Calculated properties

BEEF-vdW predicts that cubic CrCu3 [No. 221] (keeping the CrIr3 lattice) has a Θ_D (elastic) of 304.7 K.
r²SCAN predicts that cubic MnRu2Zn [No. 225] (remark: not the ground state; doubtful) has a Θ_D (elastic) of 406.1 K.
GGA-PBEsol gives tetragonal Rb3AuBr2 [No. 139] a Θ_D (elastic) of 118.0 K.
EAM (force field) gives W2Co6Al3Cu [I4mm] a Θ_D (elastic) of 296.6 K.
r²SCAN gives trigonal Ba3Se2Te [No. 164] a Θ_D (elastic) of 200.9 K.